First-principles data

Task: estimate the r2SCAN+U+rVV10 result for CuTa2O6 (P42/mnm).
Answer: cell volume V (Z = 2) 203.2 Å³

Task: estimate the r2SCAN result for tetragonal CdZn2CrN4 (I-4).
Answer: cell volume V (Z = 2) 194.7 Å³ and volume per atom 12.17 Å³

Q: What does PBEsol give for tetragonal CoNiH2 (P4/mmm)?
A: The cell volume V is 24.70 Å³, the number of atoms in the cell is 4 and the volume per atom is 6.175 Å³.

Q: What does vdW-DF-cx give for tetragonal Ba2Ag4InPb3 (P-4m2)?
A: The cell volume V is 271.9 Å³ and the number of atoms in the cell is 10.

Q: What does SevenNet-l3i5+D3(BJ) (machine-learned potential) give for Bi2Te2O (C2/m)?
A: The cell volume V (10 atoms) is 268.9 Å³.

Task: estimate the r2SCAN+U result for monoclinic ScW2O6 (Pc).
Answer: cell volume V (Z = 2) 210.4 Å³ and volume per atom 11.69 Å³

Task: estimate the PBEsol result for LaAu4Ag (F-43m).
Answer: cell volume V 475.5 Å³ and number of formula units Z 4

Q: What does LAK give for cubic ordered Si0.5Ge0.5O2 (F-43m)?
A: The cell volume V (24 atoms) is 457.2 Å³.

Q: What does LDA give for alpha-gallium nitride?
A: The cell volume V (4 atoms) is 46.03 Å³ and the volume per atom is 11.51 Å³.

Q: What does SevenNet-l3i5 (machine-learned potential) give for Ta8C5 (R-3m)?
A: The cell volume V (hexagonal axes, Z = 3) is 518.8 Å³.

Task: estimate the PBEsol result for HgY (Pm-3m).
Answer: cell volume V 49.31 Å³, number of formula units Z 1 and volume per atom 24.65 Å³

Task: estimate the r2SCAN result for orthorhombic SrP8N14 (Cmcm).
Answer: cell volume V (92 atoms) 1080 Å³ and volume per atom 11.74 Å³

Q: What does r2SCAN give for TiCo2Be (Fm-3m)?
A: The cell volume V is 170.5 Å³ and the number of atoms in the cell is 16.

Task: estimate the MACE-MPA-0+D3(BJ) (machine-learned potential) result for α-Ga2O3 (R-3c).
Answer: cell volume V (hexagonal axes) 293.6 Å³ and number of formula units Z 6

Task: estimate the PET-OMat-S (machine-learned potential) result for Hf4TiSnSi2O16 (P-4m2).
Answer: cell volume V 286.0 Å³ and number of formula units Z 1

Q: What does r2SCAN give for monoclinic KLiPuO3 (P21/m)?
A: The cell volume V (Z = 2) is 191.3 Å³.

Task: estimate the rVV10 result for B2 ScPt.
Answer: cell volume V 36.74 Å³ and number of atoms in the cell 2

Task: estimate the r2SCAN result for CrNiC (Pbcm).
Answer: cell volume V (Z = 4) 112.8 Å³

Task: estimate the LDA result for Heusler ScCu2In (Fm-3m).
Answer: cell volume V (Z = 4) 243.9 Å³ and volume per atom 15.25 Å³

Task: estimate the r2SCAN result for orthorhombic KGeBrCl2 (Pnma).
Answer: cell volume V 607.6 Å³ and number of formula units Z 4

Task: estimate the LAK result for trigonal Sc3HfSb2C2 (P3m1).
Answer: cell volume V 146.2 Å³ and number of atoms in the cell 8

Q: What does r2SCAN give for K6Fe2Ge5As7 (Cm)?
A: The cell volume V (40 atoms) is 1042 Å³.

Task: estimate the HSE06 result for cubic Ca2Os2O7 (Fd-3m).
Answer: cell volume V (Z = 8) 1071 Å³ and volume per atom 12.17 Å³

Q: What does SCAN+rVV10 give for Ca2AsH (P-3m1)?
A: The cell volume V (Z = 1) is 100.3 Å³.

Task: estimate the RPBE result for tetragonal SnNbGe2 (P-4m2).
Answer: cell volume V 118.0 Å³, number of formula units Z 1 and volume per atom 29.50 Å³

Q: What does rigid-ion Morse (force field) give for monoclinic SnGeSi4O12 (C2)?
A: The cell volume V is 513.8 Å³ and the number of formula units Z is 2.

Task: estimate the Stillinger-Weber (force field) result for rhombohedral ordered HgS0.25Se0.25Te0.5 (R3m).
Answer: cell volume V (hexagonal axes) 718.0 Å³ and number of atoms in the cell 24

Task: estimate the r2SCAN+rVV10 result for monoclinic V2O5 (vanadium pentoxide) (C2/m).
Answer: cell volume V (28 atoms) 363.2 Å³

Q: What does r2SCAN give for trigonal HfTi4NbC6 (P3m1)?
A: The cell volume V (12 atoms) is 129.2 Å³ and the volume per atom is 10.77 Å³.

Q: What does MACE-MPA-0 (machine-learned potential) give for CoRuF6 (P312)?
A: The cell volume V (8 atoms) is 102.8 Å³.

Q: What does PBEsol give for tetragonal PbBr2 (lead bromide) (P42/mnm)?
A: The cell volume V is 224.2 Å³ and the number of atoms in the cell is 6.

Task: estimate the r2SCAN+rVV10 result for orthorhombic MgThTe3 (Cmcm).
Answer: cell volume V (Z = 4) 606.2 Å³